DFT results

Task: estimate the r2SCAN+rVV10 shifted to the HSE06 gap result for the cesium silver zinc chloride CsAgZnCl5 (C2/c).
Answer: calculated absorption onset energy minus bandgap 0.04 eV, optical absorption edge at 10 μm⁻¹ (direct transitions only) 1.41 eV and limiting efficiency of a 0.5-micrometre-thick solar cell based on the direct absorption spectrum 31.9 %